At the r²SCAN level, YAu2Cu3O6 (space group C2/m, No. 12) (on the lattice of YBi2Cu3O6) shows a N(E) within ~0.4 eV of E_F of 0.588 states/eV per atom.
At the r2SCAN+rVV10 level, In2CrSe4 (space group Imma, No. 74) shows a net magnetization of 0.25 T and a spin polarization at the Fermi level of 42 %.
According to r²SCAN, Y2Ni2Cu (space group Immm, No. 71) has an Y-4d N(E_F) per eV per Y atom of 0.71, a Ni-3d N(E_F) per eV per Ni atom of 0.34 and a Cu-3d N(E_F) per eV per Cu atom of 0.089.
According to r²SCAN, glassy Ta–Au–Ti (56 at.% Ta, 35 at.% Au and 9 at.% Ti) (remark: a learned potential made the glass; some cells are partly ordered; not converged) has a Seebeck coefficient S at 300 K of 1.9 μV/K.
According to rev-vdW-DF2, Nb4C3N (space group Fmm2, No. 42) has a N(E) within ~0.4 eV of E_F of 0.654 states/eV per atom.
According to r2SCAN+rVV10, Ge–Te–Se glass (49 at.% Ge, 29 at.% Te and 22 at.% Se) (remark: a learned potential made the glass) has a harmonic heat capacity at 100 K of 0.207 J g⁻¹ K⁻¹, a harmonic heat capacity at 150 K of 0.240 J g⁻¹ K⁻¹, a harmonic heat capacity at 200 K of 0.255 J g⁻¹ K⁻¹, a harmonic heat capacity at 250 K of 0.262 J g⁻¹ K⁻¹, a harmonic heat capacity at 300 K of 0.267 J g⁻¹ K⁻¹ and a harmonic heat capacity at 400 K of 0.271 J g⁻¹ K⁻¹.
According to r2SCAN+rVV10, Nd3Au3Bi4 (space group I-43d, No. 220) (remark: 4f levels left out) has an energy above the ground-state hull of 0.0 meV per atom, a ρ of 11.6 g cm⁻³ and a formation energy with SOC of -0.829 eV atom⁻¹.
At the r2SCAN with spin–orbit coupling level, electron transport in C4H10CuIN2 (space group C2/m, No. 12) shows a (S²σ/τ)_max at T = 300 K of 3.8 ×10¹⁰ W/(m K² s), a (S²σ/τ)_max at T = 600 K of 10 ×10¹⁰ W/(m K² s) and a (S²σ/τ)_max at T = 900 K of 19 ×10¹⁰ W/(m K² s).
At the r2SCAN with HSE06 band edges level, an oxygen self-interstitial in Mg2Ti3O8 (space group P6_3mc, No. 186) (in the growth that favours it most) (remark: further charges may be stable) shows a formation energy ΔE_f with the Fermi level at the center of the bandgap of 2.76 eV.
At the r2SCAN with HSE06 band edges level, Ag2MgSiSe3S (space group Cm) shows a p-type limit of E_F − E_V of 0.14 eV and an n-type pinning energy below the conduction band minimum of 0.87 eV.
At the r²SCAN level, SrAgAlSn2 (space group I-4m2) shows an optical dielectric constant (real part, 633 nm) of 11 and an Im(ε) at 633 nm of 24.
At the r2SCAN shifted to the HSE06 gap level, Li3PmBi2S6 (space group C2/m, No. 12) shows an index of refraction at 589 nm for light polarized perpendicular to the ab-plane of 2.94, a refractive index along the a axis at 589 nm of 3.11 and a refractive index along the b axis at 589 nm of 3.13.
At the r2SCAN+U level, CaFe4(PO4)4 (space group P-1, No. 2) shows a principal EFG component V_zz at the Ca site of 5.37 ×10²¹ V/m², a Ca-site field-gradient asymmetry parameter of 0.46, an unsigned quadrupole coupling constant (QCC) of Ca of 5.30 MHz and a highest zero-field quadrupole resonance frequency of the Ca nuclei of 1.11 MHz.
At the r²SCAN level, the 193Ir Mössbauer spectrum of La5Ir2Sn (space group I4/mcm) shows an Ir isomer shift δ (vs. Ir metal) of 2.60 mm/s.
At the r2SCAN with spin–orbit coupling level, YAgSn (space group P6_3mc, No. 186) (remark: The undoped crystal's own electrons and holes change the coefficient by 10 μV/K or more up to 10²⁰ per cm³ at 300 K, up to 10²⁰ at 600 K and up to 10²¹ at 900 K, and the second set's often at heavier doping and lower temperature too. Those values, of which some even have their sign reversed, hang on the overlap, and on giving electrons and holes the same relaxation time. r2SCAN can close a real gap. HSE06 gives these bands no gap) shows a ratio of a-axis electrical conductivity to relaxation time at 300 K without doping of 82 ×10¹⁸ per Ω m s, a ratio of a-axis electrical conductivity to relaxation time at 600 K without doping of 82 ×10¹⁸ per Ω m s, a ratio of a-axis electrical conductivity to relaxation time at 900 K without doping of 82 ×10¹⁸ per Ω m s, an intrinsic electrical conductivity in the c direction divided by the relaxation time at 300 K of 31 ×10¹⁸ per Ω m s, an intrinsic electrical conductivity in the c direction divided by the relaxation time at 600 K of 32 ×10¹⁸ per Ω m s and an intrinsic electrical conductivity in the c direction divided by the relaxation time at 900 K of 35 ×10¹⁸ per Ω m s.
At the r²SCAN level, Pd2SnS3 (space group P-3m1, No. 164) shows a modulus of rigidity of 21.5 GPa, an elastic modulus of 57.1 GPa, a Poisson's ratio (μ) of 0.33, a ρ of 6.11 g cm⁻³, a bulk modulus −V(∂P/∂V) of 53.9 GPa and an elastic anisotropy index Aᵁ of 1.1.
At the r2SCAN+rVV10 and r2SCAN level, Mg3ZnSe4 (space group P-43m, No. 215) shows a maximum e_33 over all directions of 0.24 C m⁻², a maximum longitudinal piezoelectric strain coefficient of 4.3 pC/N, a largest piezoelectric shear constant d of 7.4 pC/N, a hydrostatic charge coefficient d_h (absolute value) of 0.0 pC/N, a highest longitudinal piezoelectric coefficient g of 64.7 mV m/N and a highest electromechanical coupling constant K² (thickness mode) of 0.9 %.
At the r²SCAN level, Ca5Pb3 (space group P6_3/mcm, No. 193) shows a volume of 33.1 Å³/atom.
According to r2SCAN+rVV10, C18H12N6NiS4 (space group P-1) has a calculated direct band gap of 1.22 eV.
At the r²SCAN level, Pd2Pt2Zn (space group Immm, No. 71) shows a hyperbolic bandwidth of 0.00 eV and an absorptive part ε_2 of the interband dielectric function averaged from 800 to 2500 nm of 59.
According to HSE, Ba2CaBiO6 (space group Fm-3m) has a size of the largest magnetic moment inside any oxygen atomic sphere of 0.18 μB.
According to r²SCAN, Sr5Ti2N6 (space group P-1, No. 2) has an electron band mass of 0.65 m₀.
According to r²SCAN, Mg6GaSn2 (space group Immm) has an electronic density of states at the Fermi level N(E_F) of 0.29 per eV per atom.
At the HSE level, CsRbLi2TiSe4 (space group P2, No. 3) shows a calculated band gap of 2.93 eV.